{"formula": "monoclinic Fe₂Tl₃Se₄", "sg": "C2/m", "case": "57Fe Mössbauer spectrum", "xc": "r²SCAN+rVV10", "isomer shift at Fe nuclei relative to bcc Fe [mm/s]": 0.38, "quadrupole splitting ΔE_Q of Fe [mm/s]": 0.89, "principal component of the electric field gradient at the iron site [×10²¹ V/m²]": 5.00, "Fe quadrupolar asymmetry parameter η_Q": 0.67, "Fe spin moment (atomic sphere) [μB]": 3.29}